MnIr2O5 (Pmn21) by r2SCAN+U → ρ_calc 9.98 g/cm3, energy above the convex hull of competing phases 66 meV atom⁻¹, electronic DOS g(E_F) 0.35 per eV per atom
Au4GeBi (F-43m) by DFT-r2SCAN → ρ_calc 14.4 g/cm3
KMg4(PO4)3 (Pnnm) by DFT-r2SCAN → ρ_calc 2.90 g/cm3, energy above the convex hull of competing phases -10 meV atom⁻¹, energy of cohesion 5.41 eV/atom [lab value: density = 2.898 g/cm³ (orthorhombic, X-ray density)]
K2O (potassium oxide) (P42/mnm) by DFT-PBEsol → ρ_calc 2.052 g/cm3, mean nearest-neighbor separation 2.635 Å, a 6.054 Å, c-axis length 4.159 Å, ⟨d_NN⟩ (K site, 3-fold coordination) 2.644 Å [lab value: K2O (phase not stated): density = 2.32 g/cm³ (293 K, cubic)]
AsCu2 (Amm2), without spin polarization by r2SCAN+rVV10 → ρ_calc 7.74 g/cm3, energy of cohesion 3.68 eV/atom, electronic DOS g(E_F) 0.37 per eV per atom
a-Al-Y-Si-O (cation ratio Al:Y:Si = 68:25:7) by r2SCAN+rVV10 (remark: a learned potential made the glass) → volumetric mass density 3.672 g/cm3, elastic modulus 134.704 GPa, mean cationic coordination number ⟨CN⟩ 4.948, bond length averaged over all bonds 1.956 Å, formation energy -3.385 eV/atom
a-La-Al-Si-O (cation ratio La:Al:Si = 51:36:13) by a learned potential → volumetric mass density 4.782 g/cm3, number density (ρ_N) 67.581 atoms/nm³, mean cationic coordination number 5.586
a-Al-Na-Ti-O (cation ratio Al:Na:Ti = 59:30:11) by r2SCAN+rVV10 (remark: a learned potential made the glass) → volumetric mass density 2.821 g/cm3, elastic modulus 91.498 GPa, mean cationic coordination number ⟨CN⟩ 4.698, bond length averaged over all bonds 2.023 Å, formation energy -2.998 eV/atom
pseudowollastonite-type strontium metasilicate by r2SCAN+rVV10 → ρ_calc 3.69 g/cm3, energy above the convex hull of competing phases -45 meV atom⁻¹, energy of cohesion 6.37 eV/atom [lab value: density = 3.65 g/cm³ (monoclinic)]
TiWMn2 (Fm-3m) by DFT-r2SCAN → ρ_calc 10.89 g/cm3, energy of cohesion 4.86 eV/atom, electronic DOS g(E_F) 0.25 per eV per atom
AgHfRbSe3 (Cmcm) by DFT-r2SCAN → ρ_calc 6.32 g/cm3, energy above the convex hull of competing phases 52 meV atom⁻¹, energy of cohesion 4.13 eV/atom
Au3P3V2 (P-62m) by r2SCAN+rVV10 → ρ_calc 10.43 g/cm3, energy above the convex hull of competing phases 357 meV atom⁻¹, energy of cohesion 4.13 eV/atom, electronic DOS g(E_F) 0.46 per eV per atom
Dy2MnNiO6 double perovskite by r2SCAN+U → ρ_calc 8.22 g/cm3, energy above the convex hull of competing phases -43 meV atom⁻¹
Ge2Ta2O8(SO4) (Cc) by DFT-r2SCAN → ρ_calc 4.60 g/cm3
Hf2Nb9Tc (Pmm2) by DFT-r2SCAN → ρ_calc 9.79 g/cm3, energy above the convex hull of competing phases 30 meV atom⁻¹, energy of cohesion 6.47 eV/atom, electronic DOS g(E_F) 1.20 per eV per atom
amorphous Y43Al35Si12La10 oxide by a learned potential → volumetric mass density 4.324 g/cm3, number density (ρ_N) 74.154 atoms/nm³, mean cationic coordination number 5.512
In4Te (I4/m) by r2SCAN+rVV10 → ρ_calc 7.10 g/cm3, energy above the convex hull of competing phases 104 meV atom⁻¹, energy of cohesion 2.69 eV/atom, electronic DOS g(E_F) 0.38 per eV per atom
ε-manganese by DFT-r2SCAN → ρ_calc 8.757 g/cm3, mean nearest-neighbor separation 2.448 Å, a 2.455 Å, c-axis length 3.992 Å, ⟨d_NN⟩ (Mn site, 12-fold coordination) 2.451 Å [lab value: Mn (I-43m): density = 7.32 g/cm³]
MnWN2 (P63/mmc) by DFT-r2SCAN → ρ_calc 10.98 g/cm3, energy of cohesion 5.82 eV/atom
BNZr4 (Imma) by DFT-r2SCAN → ρ_calc 6.12 g/cm3, energy above the convex hull of competing phases 51 meV atom⁻¹, energy of cohesion 6.53 eV/atom, electronic DOS g(E_F) 0.34 per eV per atom
amorphous Si37Te39Se24 by r2SCAN+rVV10 (remark: a learned potential made the glass) → volumetric mass density 3.866 g/cm3, elastic modulus 16.572 GPa, average number of nearest neighbors per atom 2.760, bond length averaged over all bonds 2.439 Å, formation energy -0.125 eV/atom
a-Si-B-Ge-O (cation ratio Si:B:Ge = 62:26:12) by r2SCAN+rVV10 (remark: a learned potential made the glass) → volumetric mass density 2.413 g/cm3, elastic modulus 56.084 GPa, mean cationic coordination number ⟨CN⟩ 3.742, bond length averaged over all bonds 1.584 Å, formation energy -2.697 eV/atom
PdSn3Sr (I4mm) by r2SCAN+rVV10 → ρ_calc 7.04 g/cm3, energy above the convex hull of competing phases -22 meV atom⁻¹, energy of cohesion 3.98 eV/atom, electronic DOS g(E_F) 0.36 per eV per atom
HfTaB4 (P6/mmm) by DFT-r2SCAN → ρ_calc 11.78 g/cm3, energy above the convex hull of competing phases 21 meV atom⁻¹, energy of cohesion 7.40 eV/atom, electronic DOS g(E_F) 0.20 per eV per atom
BeO (beryllium oxide) (F-43m) by DFT-r2SCAN → ρ_calc 3.024 g/cm3, mean nearest-neighbor separation 1.646 Å, a 3.801 Å, minimum distance from Be to any other atom 1.646 Å [lab value: BeO (α, P63mc): density = 3.008 g/cm³ (99.5% BeO ceramic)]
Mn3O24P6V (R3) by r2SCAN+U → ρ_calc 3.19 g/cm3
amorphous Ge33Se67 by r2SCAN+rVV10 (remark: a learned potential made the glass) → density d 4.08 g/cm3
ZrTe (zirconium monotelluride) (P63mc) by DFT-r2SCAN → ρ_calc 6.312 g/cm3, mean nearest-neighbor separation 2.858 Å, a 3.748 Å, c-axis length 9.466 Å, minimum distance from Zr to any other atom 2.858 Å
B6As (boron subarsenide) (R-3m) by r2SCAN+rVV10 → ρ_calc 3.61 g/cm3, energy above the convex hull of competing phases -178 meV atom⁻¹, energy of cohesion 6.05 eV/atom [lab value: density = 3.58 g/cm³ (rhombohedral)]
O7SbTl3 (Cmcm) by DFT-r2SCAN → ρ_calc 9.63 g/cm3, energy above the convex hull of competing phases 5 meV atom⁻¹, energy of cohesion 3.64 eV/atom
a-Hf-Nb-O (cation ratio Hf:Nb = 94:6) by r2SCAN+rVV10 (remark: a learned potential made the glass) → density d 9.28 g/cm3
N3V4 (I4/mmm) by DFT-r2SCAN → ρ_calc 6.16 g/cm3